## cubic CdS(110)/rock-salt NaI(100) heterojunction
r2SCAN+rVV10 with HSE06 band edges results
valence band offset of CdS with respect to NaI: -0.236 eV
conduction band offset of CdS with respect to NaI: -2.59 eV

## Pbam Ca2SnO4(101) on Pna21 MgSiN2(100)
r2SCAN+rVV10 with HSE06 band edges results
valence band offset of Ca2SnO4 with respect to MgSiN2: -0.98 eV
conduction band offset of Ca2SnO4 with respect to MgSiN2: -2.09 eV

## rhombohedral InSe(0001)/hexagonal MoS2(0001) heterojunction
r2SCAN+rVV10 with HSE06 band edges results
valence band offset of InSe with respect to MoS2: 0.0185 eV
conduction band offset of InSe with respect to MoS2: -0.304 eV

## tetragonal PbClF(001)/tetragonal SnO2(110) heterojunction
r2SCAN+rVV10 with HSE06 band edges results
valence band offset of PbClF with respect to SnO2: 0.581 eV
conduction band offset of PbClF with respect to SnO2: 2.02 eV

## cubic ZnS(110)/rhombohedral KNdS2(0001) heterojunction, lattice match 4
r2SCAN+rVV10 with HSE06 band edges results
remark: 4f levels left out
valence band offset of ZnS with respect to KNdS2: -3.22 eV
conduction band offset of ZnS with respect to KNdS2: -2.89 eV

## aragonite-type NdBO3(101)/Ruddlesden-Popper Ba2ZrS4(001) heterojunction
r2SCAN+rVV10 with HSE06 band edges results
remark: 4f levels left out
valence band offset of NdBO3 with respect to Ba2ZrS4: -1.73 eV
conduction band offset of NdBO3 with respect to Ba2ZrS4: 3.33 eV

## P-3m1 La2O2Se(01-11) on C2/c BiVO4(11-1)
r2SCAN+rVV10 with HSE06 band edges results
valence band offset of La2O2Se with respect to BiVO4: 1.56 eV
conduction band offset of La2O2Se with respect to BiVO4: 1.68 eV

## Fm-3m TmN(100) on Pmc21 AlGaN2(100) [wurtzite (11-20)]
r2SCAN+rVV10 with HSE06 band edges results
remark: 4f levels left out
valence band offset of TmN with respect to AlGaN2: 1.85 eV
conduction band offset of TmN with respect to AlGaN2: -1.60 eV

## Cmc21 Bi2GeO5(100) on Pnma CaMnO3(010)
r2SCAN+rVV10 with HSE06 band edges results
valence band offset of Bi2GeO5 with respect to CaMnO3: 0.38 eV

## cubic ZrO2(110)/tetragonal AlGaAs2(100) [zincblende (110)] heterojunction
r2SCAN+rVV10 with HSE06 band edges results
valence band offset of ZrO2 with respect to AlGaAs2: -3.58 eV
conduction band offset of ZrO2 with respect to AlGaAs2: -0.34 eV

## tetragonal Ba2SnO4(001)/half-Heusler TaRuSb(110) heterojunction
r2SCAN+rVV10 with HSE06 band edges results
valence band offset of Ba2SnO4 with respect to TaRuSb: -3.16 eV
conduction band offset of Ba2SnO4 with respect to TaRuSb: 0.01 eV

## Cc Cu2GeSe3(010) on F-43m GaAs(110)
r2SCAN+rVV10 with HSE06 band edges results
valence band offset of Cu2GeSe3 with respect to GaAs: 0.245 eV
conduction band offset of Cu2GeSe3 with respect to GaAs: -0.577 eV